| formula | space group | case | functional | result |
|---|---|---|---|---|
| CaH2P2O7 | C2/c | at 300 K | r2SCAN meta-GGA | median v_g (heat carriers, highest-κ direction) 3.5 km/s |
| AgScW2O8 | C2/c | 300 K | r2SCAN meta-GGA | median group velocity of heat-carrying phonons along the direction of lowest thermal conductivity 1.8 km/s; median relaxation time of heat-carrying phonons along the lowest-κ direction 11 ps |